Crystal & Space group & Method & Result \\
\hline
nickel tellurite (NiTeO$_{3}$) & P6$_{3}$, #173 & r²SCANh & unit-cell volume 141.4 Å³; number of formula units Z 2 \\
CsCl-type indium monoselenide & - & DFT (PBE) & unit-cell volume 48.52 Å³; number of atoms in the cell 2; volume per atom 24.26 Å³ \\
Sn$_{5}$CdSe$_{6}$ & C2/m, #12 & PET-MAD-S 1.6 (machine-learned potential) & unit-cell volume (24 atoms) 641.7 Å³; volume per atom 26.74 Å³ \\
Ir$_{8}$Co & I4/mmm, #139 & PET-OMat-S (machine-learned potential) & unit-cell volume (18 atoms) 254.2 Å³; volume per atom 14.12 Å³ \\
Ga$_{3}$AlB$_{3}$N$_{7}$ & R3m, #160 & r2SCAN meta-GGA & unit-cell volume (hexagonal axes, 42 atoms) 374.7 Å³ \\
RuPtCoNi$_{5}$ & P4/mmm, #123 & r²SCAN+rVV10 & unit-cell volume 93.36 Å³; number of atoms in the cell 8 \\
InScGaN3 & Cm & DFT (PBEsol) & unit-cell volume 327.7 Å³; number of atoms in the cell 24 \\
K3RbAl4As4O2 & P1 & SevenNet-0+D3(BJ) (machine-learned potential) & unit-cell volume (14 atoms) 320.7 Å³ \\